Simulation summary

Compound  Symmetry  Method  Remark  Result
hexagonal ordered ScSe0.5S0.5  P6_3/mmc, No. 194  WC  -  electronic DOS in a window of about ±0.2 eV centered on the Fermi energy 0.359 states/eV per atom
Cu2As/β-Ga2O3 (100) stack  -  DFT-r2SCAN  -  specific interfacial energy 1.17 J/m²
Ta/α-Ga2O3 (11-20) stack  -  r2SCAN with HSE06 band edges  this method failed its lab check  n-type barrier height 0.47 eV; p-type barrier height 4.15 eV
monoclinic PbV2O10P2  P2_1/c, No. 14  r2SCAN+U  -  energy above the convex hull 0.0 meV per atom; ρ 4.66 g/cm3; formation energy E_f calculated with spin–orbit coupling (SOC) -2.382 eV atom⁻¹